Simulation summary

- SrPb₄Te₅ in I4/mmm: r2SCAN+rVV10 volume per atom 34.8 Å3/atom
- ScPo in P6₃/mmc: r2SCAN volume per atom 28.1 Å3/atom
- La2GeMoO8 in I-4: r2SCAN volume per atom 13.7 Å3/atom
- MnAl₂B₂ in P4/mbm: optB86b-vdW volume per atom 9.8 Å3/atom